1. C9H14BrN in P21: r2SCAN+rVV10 E_hull 99 meV atom⁻¹, crystal binding energy relative to isolated atoms 4.51 eV/atom, ρ_calc 1.51 g cm⁻³
2. La6C3F2 in C2/m: DFT-r2SCAN saturation magnetization 0.061 T, DOS spin polarization at EF 0.0 %
3. MgZn3S2Se2 in Pm, neutral Mg-on-Zn antisite (site 3 of 3), 32-atom cell: DFT-r2SCAN mean radial displacement of the defect's first coordination shell (positive outward) 0.078 angstrom, largest atomic shift in the host crystal 0.090 angstrom
4. NiRh8 in I4/mmm: DFT-r2SCAN d ln μ/d ln V of the magnetic moment μ 5.45, bulk modulus of elasticity 271 GPa
5. Zn2Sb3As in P21/c: DFT-HSE06 computed energy gap 0.58 eV
6. TiSnNbS6 in P-31c: DFT (LDA) (remark: doubtful: it includes the strain energy of another functional's geometry) heat of formation -0.98 eV/atom
7. AgZn2 in Cm: DFT-r2SCAN ε1 at 633 nm -8.0, imaginary part of the relative permittivity at 633 nm 18
8. CuNiS4 in C2/c: r2SCAN+rVV10 saturation magnetization 0.095 T, DOS spin polarization at EF 17 %
9. V3Fe2 in P4/mmm: PET-OMat-S (machine-learned potential) heat of formation -0.13 eV/atom
10. SrNiF6 in R-3m: DFT-r2SCAN minimum optical phonon frequency ω_min at the Γ point (imaginary modes negative) -47.85 cm^-1, direction-averaged optical dielectric constant 2.994, long-wavelength refractive index n∞ averaged over polarisation directions 1.730, signed birefringence (nε − nω) 0.102
11. PtSiSb2 in Pca21: r2SCAN+rVV10 heat of formation -0.37 eV/atom
12. PbMgAsO4F in C2/c: SevenNet-0 (machine-learned potential) compression modulus 78 GPa